Calculated properties

Formula  Space group  Method  Remark  Net moment [μB/atom]
K4W3Mo3O20  P21/m  r2SCAN+U+rVV10  -  0.0
orthorhombic TcCo2Pt  Cmcm  DFT (PBEsol)  the magnetic order is undecided  0.0